DFT results

[PBEsol] Cl7Ga4 (R-3m): cell volume V (hexagonal axes) = 1704 Å³, number of formula units Z = 6
[r²SCAN] Pt9Sn2V (P4/mmm): cell volume V (Z = 1) = 189.7 Å³
[PET-MAD-S 1.6+D3(BJ) (machine-learned potential)] F3Li2Na (Immm): cell volume V (12 atoms) = 112.1 Å³
[PBEsol] HfMgPt2Sb2 (I-42d): cell volume V (Z = 4) = 501.4 Å³
[PBEsol] AgBa2P (R3m): cell volume V (hexagonal axes, Z = 3) = 438.4 Å³, volume per atom = 36.53 Å³
[PBEsol] Ge5Si (P-3m1): cell volume V (Z = 2) = 267.1 Å³
[r²SCAN] AuInLaPd (R3m): cell volume V (hexagonal axes) = 278.2 Å³, number of atoms in the cell = 12
[r²SCAN] GaAl3Te6 (P1): cell volume V = 326.4 Å³, number of formula units Z = 1
[r²SCAN] Ag3CuF6 (P2_1/c): cell volume V (Z = 2) = 268.0 Å³
[HSE06] AlNaS2 (I-42d): cell volume V (Z = 4) = 363.0 Å³, volume per atom = 22.68 Å³
[r²SCAN] U5ON4 (P-1): cell volume V = 147.1 Å³, number of atoms in the cell = 10
[PBE0] HgSO4 (Pmn21): cell volume V = 157.4 Å³, number of atoms in the cell = 12, volume per atom = 13.12 Å³
[r2SCAN+rVV10] ordered ThGe0.5Si1.5 (Imm2): cell volume V (12 atoms) = 250.8 Å³, volume per atom = 20.90 Å³
[SevenNet-l3i5 (machine-learned potential)] FHLa2S2 (P-6m2): cell volume V (6 atoms) = 114.4 Å³
[PET-MAD-S 1.6 (machine-learned potential)] Cd10SSeTe8 (Pm): cell volume V = 670.0 Å³, number of formula units Z = 1
[SevenNet-l3i5 (machine-learned potential)] Y8Au (P-62m): cell volume V = 278.2 Å³, number of formula units Z = 1, volume per atom = 30.91 Å³
[r2SCAN+rVV10] MgPS4Tl (C2/m): cell volume V (28 atoms) = 655.5 Å³
[PBE] AlGa2LuO6 (R3): cell volume V (hexagonal axes) = 317.9 Å³, number of formula units Z = 3
[r²SCAN] AlRu2Sc (Imm2): cell volume V (8 atoms) = 120.0 Å³
[r²SCAN] Ir4ZnB3 (Pmmm): cell volume V (Z = 2) = 183.8 Å³
[r2SCAN+rVV10] Br8KLa2Li (P2/m): cell volume V = 418.9 Å³, number of formula units Z = 1
[SevenNet-0 (machine-learned potential)] chalcopyrite magnesium germanium arsenide: cell volume V (Z = 4) = 408.5 Å³
[PET-OMat-S (machine-learned potential)] Cu5Zn2 (C2/m): cell volume V = 174.5 Å³, number of formula units Z = 2
[HSE06] MgN2Ti (R-3m): cell volume V (hexagonal axes, 12 atoms) = 115.9 Å³
[r2SCANh] chalcopyrite zinc silicon phosphide (I-42d): cell volume V (Z = 4) = 302.2 Å³
[r2SCAN+D4] Ag3PS4 (Pmn21): cell volume V (16 atoms) = 335.3 Å³
[PBEsol] LiN3Ta2 (P3_112): cell volume V = 175.9 Å³, number of atoms in the cell = 18
[LDA+U] ordered PbHf0.5Ti0.5O3 (I4/m): cell volume V = 253.9 Å³, number of atoms in the cell = 20, volume per atom = 12.69 Å³
[r²SCAN] MgTi2Co2Ir2Al (P-4m2): cell volume V = 109.6 Å³, number of formula units Z = 1
[HSE06] Al2PtSr (P2_1/m): cell volume V (8 atoms) = 178.7 Å³
[PBE] ScTaPb4 (F222): cell volume V = 602.2 Å³, number of formula units Z = 4, volume per atom = 25.09 Å³
[r²SCAN] Sc6WO12 (R-3): cell volume V (hexagonal axes) = 837.3 Å³, number of atoms in the cell = 57